Simulation summary

- cobalt thorium chloride CoTh6Cl15 (space group Im-3m, cubic): r2SCAN+rVV10 theoretical VBM–CBM gap 0.9 eV
- magnesium copper scandium sulfide Mg2CuScS4 (space group Amm2, orthorhombic): optB88-vdW theoretical VBM–CBM gap 0.5 eV
- ZnSi0.625Ge0.375N2 (space group Pna21), random alloy: hybrid DFT (HSE06) theoretical VBM–CBM gap 4.3 eV
- thallium lanthanum titanium oxide TlLaTiO4 (space group P4/nmm, tetragonal): r2SCAN+rVV10 theoretical VBM–CBM gap 2.7 eV
- Sc-Hf-Zr compound ScHfZr3 (space group Cm, monoclinic), +2.4% biaxial strain in (001), no Poisson relaxation: DFT (r2SCAN) theoretical VBM–CBM gap 0.0 eV
- TmCuGe (space group P63mc), +1.2% uniaxial strain along [11-20]: DFT-PBEsol theoretical VBM–CBM gap 0.0 eV
- zinc-blende CdTe (space group F-43m): DD-RSH-CAM with spin-orbit coupling theoretical VBM–CBM gap 1.8 eV [measured: band gap 1.45 eV (cubic)]
- α-tin selenide (space group Pnma, orthorhombic): B3LYP theoretical VBM–CBM gap 2.3 eV [measured: band gap 0.9 eV (Pnma, indirect)]
- AgGaAt4 (space group I-4): hybrid DFT (HSE06) theoretical VBM–CBM gap 2.3 eV
- Cu2HgSnSe3Te (space group Cm, monoclinic), (010)-plane biaxial strain: -1.5%: DFT-PBEsol theoretical VBM–CBM gap 0.0 eV
- ZrTi3S8 (space group R-3m): r2SCANh theoretical VBM–CBM gap 0.4 eV
- scandium copper phosphide ScCu4P2 (space group R-3m, rhombohedral): HSEsol theoretical VBM–CBM gap 0.0 eV
- sodium indium tungsten fluoride NaInWF6 (space group P-31c, trigonal): hybrid DFT (HSE06) theoretical VBM–CBM gap 1.9 eV
- silver thallium telluride AgTlTe (space group Pnma, orthorhombic): mBJ theoretical VBM–CBM gap 1.1 eV
- barium zinc pyrophosphate (BaZnP2O7) (space group P-1, triclinic): revPBE+D3 theoretical VBM–CBM gap 4.6 eV
- cesium gallium vanadium chloride Cs2GaVCl6 (space group Fm-3m, cubic): hybrid DFT (HSE06) theoretical VBM–CBM gap 2.0 eV
- strontium calcium copper silicide SrCa2Cu2Si2 (space group R-3m, rhombohedral): hybrid DFT (HSE06) theoretical VBM–CBM gap 0.0 eV
- RbInAsH (space group P63mc, hexagonal): hybrid DFT (HSE06) theoretical VBM–CBM gap 1.4 eV
- K2Sn4SeS7 (space group P1), +2% biaxial strain in the (010) plane: DFT (r2SCAN) theoretical VBM–CBM gap 2.0 eV
- Mg-Rh-Al compound Mg2RhAl3 (space group R-3m, rhombohedral), at 10 gigapascals: DFT (r2SCAN) theoretical VBM–CBM gap 0.0 eV
- ZrSe2S (space group P21/m, monoclinic): hybrid DFT (HSE06) theoretical VBM–CBM gap 1.3 eV
- barium chromium titanium oxide Ba3CrTi2O9 (space group C2/m, monoclinic): hybrid DFT (HSE06) theoretical VBM–CBM gap 1.7 eV
- chalcopyrite BeGeAs2, (110) surface, 11.4 Å thick layer: hybrid DFT (HSE06) theoretical VBM–CBM gap 0.9 eV
- RbTcF6 (space group Fm-3m), +2% biaxial strain in the (110) plane: DFT (r2SCAN) theoretical VBM–CBM gap 0.0 eV